First-principles data

Within PBEsol, the (001) surface of gallium bismuthide (GaBi) (P4/nmm) (thickness t = 14.1 Å) (remark: doubtful) is found to have a DOS within ~0.2 eV of EF of 0.296 states/eV per atom.

Within r2SCAN, SrAlO4B (Pccn) is found to have a formation enthalpy of -3.1 eV atom⁻¹.

Within r2SCAN+rVV10, Mg4As2Se (R-3m) is found to have a volume per atom of 21 Å^3/atom.

Within PBE+U, HfZr2TiO8 (Pm) is found to have a reciprocal of the direction-averaged inverse hole effective mass of 2.829 m_e.

V2ZrH6 (I4/mmm) was studied in r2SCAN, where its volume per atom equals 7 Å^3/atom.

As measured, SiC (F-43m) has a Poisson's ratio of 0.17 (β), a microindentation hardness of 25.5 GPa (β), a longitudinal speed of sound of 11.2 km/s (cubic) and a Debye temperature of 1200 K (3C, quoted as acoustic-phonon Debye temperature, approximate). As measured, SiC (phase not stated) has a transverse speed of sound of 7.3 km/s. 3C-SiC (F-43m) was studied in PBEsol, where its Poisson's ratio (Voigt–Reuss–Hill average) equals 0.171, its empirically estimated Vickers hardness equals 28.27 GPa, its speed of sound (longitudinal, polycrystalline) equals 12.10 km/s, its polycrystalline transverse sound velocity equals 7.622 km/s and its Debye temperature from elastic constants equals 1147 K.

Within PBEsol, double perovskite Ba2MgWO6 (Fm-3m) (at 5 GPa) is found to have a lowest optical phonon frequency at Γ (imaginary shown as negative) of 127.5 cm^-1, a lattice thermal conductivity at 300 K, averaged over x, y and z of 7.866 W m⁻¹ K⁻¹ and an average lattice thermal conductivity of the isotopically pure crystal at 300 K of 7.982 W m⁻¹ K⁻¹.

half-Heusler NbFeBi (F-43m) was studied in PBEsol, where its electron band mass equals 0.33 m_e.